Crystal, Space group, Functional, Result
Ho2 Rh1 Si3, P6₃/mmc, r²SCAN, real part ε1 of the complex permittivity for 633 nm light 3.3; imaginary part of the dielectric constant at a wavelength of 633 nm 23
CaCu5-type GdCo₅, -, r²SCAN, number of electrons in occupied 5d states per Gd atom 2.5; occupied Gd 5d band center relative to the Fermi level -2.89 eV; number of electrons in occupied 4f states per Gd atom 7.0; occupied Gd 4f band center relative to the Fermi level -4.89 eV; number of electrons in occupied 3d states per Co atom 7.7; occupied Co 3d band center relative to the Fermi level -2.85 eV